{"formula": "lutetium iron oxide (LuFe₂O₄)", "sg": "C2/m, no. 12", "xc": "r²SCAN+U", "energy above hull [meV/atom]": 52, "states at Fermi level [per eV per atom]": 0.15, "unenhanced Sommerfeld coefficient [mJ/(mol K²)]": 2.38, "density [g/cm³]": 6.76}
{"formula": "tin bismuth antimonide (Sn₄BiSb₅)", "sg": "I4/mmm, no. 139", "xc": "r²SCAN+rVV10", "energy above hull [meV/atom]": 21, "cohesive energy [eV/atom]": 3.03, "states at Fermi level [per eV per atom]": 0.43, "unenhanced Sommerfeld coefficient [mJ/(mol K²)]": 10.1, "density [g/cm³]": 7.38, "formation energy with spin-orbit coupling [eV/atom]": 0.017}